Simulation summary

With r2SCAN, we obtain for the (10-11) surface of D019 Fe3Sn [P63/mmc] (ending in 2 Fe over Sn) an isotropic part of the surface stress tensor (positive for tension) of 0.2 N/m. Calculations on the (001) Ca2Rh5B4 surface [Fmmm, no. 69] (terminated by a half layer of Rh, with Ca beneath) with r2SCAN yield an isotropic part of the surface stress tensor (positive for tension) of 0.7 N/m. With r2SCAN, we obtain for the (101) Mn8N surface [I4/mmm, no. 139] (terminated by a half layer of N, with 3 Mn beneath) an isotropic part of the surface stress tensor (positive for tension) of 0.8 N/m. With r2SCAN, we obtain for the (001) Nb4N5 surface [I4/m, no. 87] (Nb4N5-terminated, with Nb4N5 beneath) an isotropic part of the surface stress tensor (positive for tension) of 4.1 N/m. With r2SCAN, we obtain for the (001) NiSi surface [Pmmn, no. 59] (Ni-terminated, with Si beneath) an isotropic part of the surface stress tensor (positive for tension) of 0.9 N/m. Calculations on the (11-1) SrVO3 surface [P21/m, no. 11] (O-terminated, with 2 O beneath) with r²SCAN+U yield an isotropic part of the surface stress tensor (positive for tension) of 0.2 N/m. With r2SCAN, we obtain for the (10-11) surface of Zr2RuAl3 [P63/mmc] (ending in half a plane of Ru over 2 Al) an isotropic part of the surface stress tensor (positive for tension) of 2.4 N/m. With r2SCAN, we obtain for the (100) surface of CoPd3Cu2 [P4/mmm] (ending in half a plane of Pd over CoCu2) an isotropic part of the surface stress tensor (positive for tension) of 1.5 N/m. Calculations on the (131) surface of PbS [Cmcm] (ending in Pb over S) with r²SCAN+rVV10 yield an isotropic part of the surface stress tensor (positive for tension) of 0.2 N/m. Calculations on the (110) surface of ZnO [F-43m] (ending in ZnO over ZnO) with r2SCAN yield an isotropic part of the surface stress tensor (positive for tension) of -0.9 N/m. With r²SCAN+rVV10, we obtain for the (001) Gd3MnI3 surface [P21/m, no. 11] (I-terminated, with I and Gd beneath) an isotropic part of the surface stress tensor (positive for tension) of 0.1 N/m. Calculations on the (10-14) surface of BaTa2V2O11 [R-3m] (ending in half a plane of Ta2O6 over V) with r2SCAN yield an isotropic part of the surface stress tensor (positive for tension) of -0.6 N/m. With r2SCAN, we obtain for the (10-11) surface of Hf8C4N [R-3m] (ending in half a plane of C over 4 Hf) an isotropic part of the surface stress tensor (positive for tension) of 1.2 N/m. Calculations on the (0001) surface of La2OSeF2 [R-3m] (ending in F over F and La) with r2SCAN yield an isotropic part of the surface stress tensor (positive for tension) of 2.3 N/m. With r2SCAN, we obtain for the (112) YRhPtSi2 surface [P4/nmm, no. 129] (PtSi-terminated, with Y2Rh2Si2 beneath) an isotropic part of the surface stress tensor (positive for tension) of 2.3 N/m. Calculations on the (110) surface of BaCa(O2)2 [P-1] (ending in O over O and BaCa) with r2SCAN yield an isotropic part of the surface stress tensor (positive for tension) of 0.5 N/m.